DFT results

DFT-r2SCAN predicts that LaCo₂Ge₂ in I4/mmm has a magnetic moment of 0.00 μB per formula unit.

r2SCAN+rVV10 gives CsPt₂Pb in P6₃/mmc a magnetic moment of 0.00 μB/formula unit.

DFT-r2SCAN gives CeU₂S₅ in Pna2₁ a magnetic moment of 6.0 μB/formula unit.

DFT-r2SCAN gives Mn₂Co₄Ga₂C in I4/mmm (remark: doubtful: it relaxed to a cell whose proportions differ from the given one's by over 8%) a total spin moment per formula unit of 10.01 μB.

DFT-r2SCAN gives TiRe₃N₂ in P6₃/mmc a total magnetic moment per formula unit of 0.00 μB.

DFT-r2SCAN predicts that Ba₄Mo₃O₁₂(AsO₄) in C2 (remark: the magnetic order is undecided) has a net magnetic moment of 1.00 μB per formula unit.

DFT-r2SCAN predicts that ThIrSb in F4̄3m has a total spin moment of 0.00 μB per formula unit.

DFT-PBE predicts that CuSn₃O₄ in P4/mmm (remark: another spin order may be lower) has a total spin moment of 0.69 μB per formula unit.

r2SCAN+U gives SrLaMo₂O₈ in I4̄ a magnetic moment of 0.00 μB per formula unit.

DFT-r2SCAN gives CaPdF₅ in C2/c a total magnetic moment of 0.00 μB per formula unit.

DFT-r2SCAN gives LiSr₂Mg₂AlN₄ in P1 a magnetic moment of 0.00 μB per formula unit.

r2SCAN+U predicts that NiCo2RhO6 in R3 has a net moment per formula unit of 3.0 μB.

DFT-r2SCAN predicts that Cs₆CdTl₆Sn₆ in R3̄ has a net moment of 0.00 μB per formula unit.

r2SCAN+rVV10 predicts that K₂Pt(CN)₆ in P3̄1m has a total spin moment per formula unit of 0.00 μB.

DFT-r2SCAN gives NbTcN in P4/nmm a net magnetic moment of 0.00 μB per formula unit.

r2SCAN+U predicts that Ba₄FeTaO₈ in Cmmm has a net moment per formula unit of 0.00 μB.